In6Al2P5Sb3 (Pm), neutral P vacancy (site 4 of 5), 32-atom cell, from the pure elements
functional: r²SCAN+D3(BJ)-ATM
remark: doubtful
formation energy E_f: 2.26 eV